Task: estimate the DFT (PBEsol) result for NaNbO₃ (P1̄).
Answer: computed band gap 3.6 eV
Measurements on NaNbO3 (Pbcm) find a band gap of 3.48 eV.

Q: What does r²SCAN+rVV10 give for TiO₂–BaO–Ta₂O₅ glass (64.5 mol% TiO₂, 26.2 mol% BaO, 9.3 mol% Ta₂O₅) (remark: a learned potential made the glass)?
A: The density ρ is 5.157 g/cm^3, the elastic modulus is 88.777 GPa, the mean cationic coordination number ⟨CN⟩ is 6.310, the avg. bond length is 2.241 Å and the E_form is -3.319 eV/atom.

Q: What does r²SCAN with HSE06 band edges give for a Si-on-B substitution in Ba₂BN₂F (Pnma) (in the growth that favours it most)?
A: The E_form at the VBM (q = 0) is 2.58 eV, the E_form at the VBM (q = -1) is 4.54 eV, the E_form at the VBM (q = -2) is 8.06 eV and the E_form at the VBM (q = -3) is 11.84 eV.

Q: What does r2SCAN meta-GGA give for Sc₃Au₄Zn₂In₂ (P3̄m1)?
A: The average atomic basin volume of scandium from Bader analysis is 11.6 Å^3, the average atomic basin volume of gold from Bader analysis is 27.4 Å^3, the average atomic basin volume of zinc from Bader analysis is 14.8 Å^3 and the average atomic basin volume of indium from Bader analysis is 22.3 Å^3.